DFT results

LiYb3Cd2 (P-3m1) by DFT-r2SCAN → R at λ = 450 nm 48 %, R at λ = 550 nm 51 %, R at λ = 633 nm 64 %, R at λ = 650 nm 65 %
Mn7Fe(PO4)12 (P1) by r²SCAN+U → number of electrons in occupied 2p states per O atom 4.9, band center ε_2p − E_F of occupied O states -2.95 eV
ScHfCoRh (F-43m) by DFT-r2SCAN → Re ε_r at 633 nm wavelength 4.8, Im(ε) at 633 nm 20
Y2NiGe (P21/m) by DFT-r2SCAN → Re ε_r at 633 nm wavelength 2.4, Im(ε) at 633 nm 18
Sc2HfN2 (R-3m) by r²SCAN+D3(BJ) → N(E) within ~0.2 eV of E_F 0.519 states/eV per atom
lutetium niobate (I41/amd) by DFT-PBEsol → C13 90.35 GPa, C33 269.3 GPa, C44 20.37 GPa, Poisson's ratio (Voigt–Reuss–Hill average) 0.377, polycrystalline longitudinal sound velocity 5.424 km/s, shear sound speed (polycrystalline) 2.412 km/s
AsTaO4 (Pnc2) by RPA@r²SCAN → E_f -2.2 eV atom⁻¹
La2CoPtGe4 (Amm2) by DFT-r2SCAN → shear modulus of elasticity 49.0 GPa, Young's modulus 126 GPa, lateral contraction ratio ν 0.28, crystallographic density D_x 8.42 g/cc, B 95.6 GPa, universal elastic anisotropy (A_U) 0.12
NaAgCdF4 (Imma) by DFT-r2SCAN → conduction-band effective mass 0.55 m₀
Rb3Sc(OH)6 (R-3c), CB electrons by r²SCAN + SOC → thermoelectric power (TEP) at 300 K with doping of 1e+18 per cubic centimetre -411 μV/K, thermoelectric power (TEP) at 300 K with doping of 1e+19 per cubic centimetre -220 μV/K, thermoelectric power (TEP) at 300 K with doping of 1e+20 per cubic centimetre -72 μV/K
Sr3Ga4 (Immm) by DFT-r2SCAN → Sr 4d PDOS at E_F (states/eV/Sr atom) 0.48, Ga 4s PDOS at E_F (states/eV/Ga atom) 0.006, Ga 4p PDOS at E_F (states/eV/Ga atom) 0.63
Rb2NaUSe4 (P2/m) by r²SCAN+rVV10 → VBM-referenced center of mass of the occupied Se 4p partial DOS -1.43 eV
MgRhCu2 (I-4m2) by DFT-r2SCAN → resistivity–mean free path product along the worst axis 11.5 ×10⁻¹⁶ Ω m²
TiRu3P2 (Pmc21) by DFT-r2SCAN → mean atoms-in-molecules (AIM) charge on Ti 1.52 e, mean atoms-in-molecules (AIM) charge on Ru -0.17 e, mean atoms-in-molecules (AIM) charge on P -0.51 e
MnNbMoO6 (P42nm) by r²SCAN+U → distance to the convex hull 52 meV per atom, crystallographic density D_x 5.42 g/cc
Y5CS5 (C2/m) by DFT-r2SCAN → electric field gradient (EFG) V_zz at carbon nuclei 1.09 ×10²¹ V/m², C quadrupolar asymmetry parameter η_Q 0.29
Ho2CuGe4O12 (P-1) by DFT-r2SCAN → E_f -2.3 eV atom⁻¹
Sr2AuSb (Fm-3m) by r²SCAN+rVV10 → distance to the convex hull 16 meV per atom, cohesion energy 3.68 eV atom⁻¹, crystallographic density D_x 6.82 g/cc, energy of formation including the spin-orbit interaction -1.035 eV atom⁻¹
SrCaGe2 (Pmc21) by DFT-r2SCAN → average imaginary part of the interband relative permittivity (800–2500 nm) 8.2
Zr4Ag3Au (P4mm) by DFT-r2SCAN → L* value 80, CIELAB a* 1, CIELAB b* -6, C* (CIELAB color) 6
Hg2MoO3(SeO3) (Pbcm) by DFT-HSE06 → computed energy gap 3.1 eV
LaAuS2 (Pnnm) by r²SCAN+rVV10 and r²SCAN → frequency of the strongest IR mode 225 cm^-1, maximum IR mode intensity 496 km/mol, combined IR intensity of all vibrational modes 1483 km/mol, highest polar longitudinal optical phonon frequency 341 cm^-1
Ag2HgSiTe2Se2 (C2), (100) surface, ending in Ag over Te, from the bulk band edges by DFT-HSE06 → surface ionisation energy 5.2 eV
KNpO3 (Pnma) by DFT-r2SCAN → nearest-neighbour bond length d(Np–O) 2.02 angstrom, nearest-neighbour bond length d(K–O) 2.91 angstrom
CuScOTe (P4/nmm) by DFT-PBEsol → E_f -1.7 eV atom⁻¹
Ti2AlN(0001)/Pd3P2S8(0001) junction by r²SCAN+rVV10 → minimum distance across the interface d_min 2.28 angstrom, interface dipole potential step ΔV -0.62 eV
Pd3CuGa4 (R3) by DFT-r2SCAN → atomic volume 14 Å³ per atom
L10 NiZn by DFT-r2SCAN → shear modulus of elasticity 71 GPa, Young's modulus 186 GPa
TaCo2P2 (P-3m1), on the lattice of ZrCo2P2 by PBEsol+DMFT → highest long-lived on-site d-electron moment in the paramagnetic (PM) phase 0.127 μ_B, largest equal-time local magnetic moment of any d shell 1.382 μ_B, quasiparticle mass renormalization 1.239
potassium triniobate (Cmcm) by DFT-HSE06 → computed energy gap 4.1 eV [lab value: optical gap 3.06 eV (solid-state synthesis, photocatalyst powder)]
Sb4Si3O12 (I-43d) by r²SCAN+rVV10 → magnetization M 0.0 μB/atom
cubic LaAlO3(110)/OsAs2(010) stack by r²SCAN+rVV10 with HSE06 band edges → hole barrier from LaAlO3 into OsAs2 -2.25 eV, electron barrier from OsAs2 into LaAlO3 1.36 eV